Simulation summary

r2SCAN+rVV10 with HSE06 band edges gives the rhombohedral LaAlO$_3$(11-20)/cubic Li$_2$Se(110) interface a ΔE$_v$ (LaAlO$_3$ relative to Li$_2$Se) of -2.08 eV and a ΔE$_c$ (LaAlO$_3$ relative to Li$_2$Se) of -0.51 eV.
OFR2 predicts that the point defect $\mathrm{Ca_{In}}$ in NaCl-type indium(II) selenide (1/16 substitution) has a near-Fermi-level density of states (DOS, window half-width ≈ 0.4 eV) of 0.422 states/eV per atom.
HSE06 gives O on F's site next to interstitial F in CaF2 (Fm-3m) (remark: another spin is within 0.1 eV) a magnetic moment (q = 0) of 0 μ_B.
r²SCAN predicts that NaCl-type cadmium(II) selenide (remark: has imaginary modes; may be too low, without LO-TO splitting) has a phonon cutoff frequency of 166 cm⁻¹.
r2SCAN+rVV10 and r2SCAN predicts that monoclinic AlAgP$_2$S$_6$ (C2) has an elastic constant C$_{46}$ of -1.2 GPa.
HSE06 predicts that S on Ga's site in chalcopyrite AgGaS2 (I-42d) has an emission FWHM at 300 K for electron capture in charge state 0 of 0.34 eV.
r2SCAN+rVV10 with HSE06 band edges predicts that monolayer MoSi$_2$N$_4$ contacted by TaN(110) (remark: this method failed a lab check: a barrier's change between two contacts, against spectra) has a Φ$_{Bn}$ of -0.015 eV and a Φ$_{Bp}$ of 2.392 eV.
PBEsol predicts that P substituting for Cu in Sr2CuO3 (Immm) (1 in 5) has a unit-cell parameter a of 3.530 Å, a lattice parameter b of 3.924 Å, a unit cell dimension c of 12.47 Å, a ⟨d$_{NN}$⟩ (dopant site, 4-fold coordination) of 1.794 Å and a ΔV$_{atom}$/V$_{atom}$ of 1.538 %.